## orthorhombic AuCu2Pd5 [Immm]
DFT (r2SCAN) results
plasma frequency: 4.37 eV
rms Fermi velocity: 3.40 ×10⁵ m/s
resistivity times mean free path: 10.2 ×10⁻¹⁶ Ω m²
lowest plasma frequency: 3.48 eV
highest plasma frequency: 5.65 eV
resistivity times mean free path along best axis: 6.53 ×10⁻¹⁶ Ω m²

## tetragonal HfYSb [P4/nmm]
DFT (r2SCAN) results
lattice constant a: 4.286 Å
lattice constant c: 8.176 Å
density: 8.607 g/cm³
mean distance to the nearest neighbour: 3.059 Å

## rhombohedral VTiSc2O6 [R3]
r2SCAN+U results
nearest neighbours (Ti–O): 1.92 Å
nearest neighbours (Sc–O): 2.03 Å
nearest neighbours (V–O): 2.09 Å

## monoclinic W2S3Se [Cm]
r2SCAN+rVV10 results
hole mass (harmonic mean over directions): 0.705 m_e